1. orthorhombic Nb4Fe2O13 in #65: r2SCAN max. atomic moment 3.43 μB, saturation magnetization 0.00 T, E(lowest non-FM order) − E(FM) -441 meV per magnetic atom
2. CsCl-type IrY: r2SCAN (remark: the magnetic order is undecided) max. atomic moment 0.22 μB, saturation magnetization 0.00 T, magnitude of the spin polarisation of the Fermi-level density of states 0.00 %, E(lowest non-FM order) − E(FM) -3 meV per magnetic atom
3. Mg5CrAs4 in R3m: r²SCAN+rVV10 max. atomic moment 3.72 μB, saturation magnetization 0.08 T, magnitude of the spin polarisation of the Fermi-level density of states 22 %, E(lowest non-FM order) − E(FM) -88 meV per magnetic atom
4. monoclinic Ge31MoTe8Se24 in #8: r²SCAN+rVV10 max. atomic moment 2.41 μB, saturation magnetization 0.03 T, magnitude of the spin polarisation of the Fermi-level density of states 52 %, E(lowest non-FM order) − E(FM) 7 meV per magnetic atom
5. orthorhombic Mn2SiB2 in #65: r2SCAN max. atomic moment 2.34 μB, saturation magnetization 0.00 T, magnitude of the spin polarisation of the Fermi-level density of states 0.00 %, E(lowest non-FM order) − E(FM) -185 meV per magnetic atom
6. triclinic NiSb3O6 in #1: r²SCAN+U+rVV10 max. atomic moment 1.70 μB, saturation magnetization 0.00 T, E(lowest non-FM order) − E(FM) -1 meV per magnetic atom
7. monoclinic MnCuP2Se6 in #5: r²SCAN+rVV10 max. atomic moment 4.23 μB, saturation magnetization 0.21 T, magnitude of the spin polarisation of the Fermi-level density of states 100 %, E(lowest non-FM order) − E(FM) 14 meV per magnetic atom